{"formula": "Ce3ZnAlS7 (cerium zinc aluminum sulfide)", "sg": "P6_3", "case": "at 300 K", "xc": "r²SCAN", "lattice thermal conductivity (κ_l) along [100] [W/(m·K)]": 1.4, "lattice thermal conductivity κ_l in the b direction [W/(m·K)]": 1.4, "κ_ph ∥ c [W/(m·K)]": 2.0}
{"formula": "MgPd5Bi intermetallic", "sg": "P4/mmm", "xc": "r²SCAN", "shear modulus [GPa]": 43.8, "modulus of elasticity in tension [GPa]": 118, "ν": 0.35, "ρ_calc [g/cc]": 10.4, "bulk modulus of elasticity [GPa]": 129, "elastic anisotropy (universal index)": 1.2}